Simulation summary

Within PET-MAD-S 1.6+D3(BJ) (machine-learned potential), Bi2STeCl2 (#156) (+2% strain along the [0001] axis, no transverse cell relaxation) is found to have a wavenumber of the lowest-lying optical phonon at the Brillouin zone centre (negative if imaginary) of 19.68 cm⁻¹.

Mg4ZnSe5 (#160) was studied in DFT (PBEsol), where its wavenumber of the lowest-lying optical phonon at the Brillouin zone centre (negative if imaginary) equals 30.85 cm⁻¹, its average ε_∞ equals 5.250, its directionally averaged long-wavelength refractive index equals 2.291 and its refractive index difference n_e − n_o equals -0.040.

CaCu2Sn2 (#12) was studied in DFT-LDA, where its wavenumber of the lowest-lying optical phonon at the Brillouin zone centre (negative if imaginary) equals 98.55 cm⁻¹.

Within optB86b-vdW, TeSe2 (C2) (-1.6% uniaxial strain along [010]) (remark: doubtful: it relaxed to a cell whose proportions differ from the given one's by over 8%) is found to have a wavenumber of the lowest-lying optical phonon at the Brillouin zone centre (negative if imaginary) of 89.01 cm⁻¹.

Within PET-OMat-S (machine-learned potential), Ba5S4Se (#12) is found to have a wavenumber of the lowest-lying optical phonon at the Brillouin zone centre (negative if imaginary) of 57.54 cm⁻¹.

BaZnO2 (Cmcm) was studied in DFT (PBEsol), where its wavenumber of the lowest-lying optical phonon at the Brillouin zone centre (negative if imaginary) equals 71.14 cm⁻¹, its direction-averaged lattice contribution to the thermal conductivity at 300 K equals 4.280 W/m-K and its mean phonon thermal conductivity κ_ph at 300 K, excluding phonon-isotope scattering equals 4.303 W/m-K.

Within r2SCAN meta-GGA, NaAgTiF6 (#149) is found to have a wavenumber of the lowest-lying optical phonon at the Brillouin zone centre (negative if imaginary) of -42.39 cm⁻¹, an average ε_∞ of 2.338 and a directionally averaged long-wavelength refractive index of 1.529.

MnTe2 (P63/mmc) was studied in vdW-DF2 (remark: not the ground state), where its wavenumber of the lowest-lying optical phonon at the Brillouin zone centre (negative if imaginary) equals 17.49 cm⁻¹.

Within PET-OMat-S (machine-learned potential), V3Zn6Al2Ga (#12) (-2.25% biaxial strain parallel to (001), zero out-of-plane strain) is found to have a wavenumber of the lowest-lying optical phonon at the Brillouin zone centre (negative if imaginary) of 117.7 cm⁻¹.

Hf2Se3Te (P3m1) (-1.5% uniaxial strain along [1-100]) was studied in rVV10, where its wavenumber of the lowest-lying optical phonon at the Brillouin zone centre (negative if imaginary) equals 20.47 cm⁻¹.

Al3GaSb2Bi2 (#42) was studied in HSE06 hybrid DFT, where its wavenumber of the lowest-lying optical phonon at the Brillouin zone centre (negative if imaginary) equals 54.61 cm⁻¹.

WZnAl2 (I4/mmm) was studied in DFT (PBEsol), where its wavenumber of the lowest-lying optical phonon at the Brillouin zone centre (negative if imaginary) equals 121.5 cm⁻¹.